DFT results

LiNbO3-type zinc metatitanate [#161] by QSGW → minimum direct band gap (QSGW) 5.87 eV; vs experiment: ZnTiO3 (R-3): band gap = 3.1 eV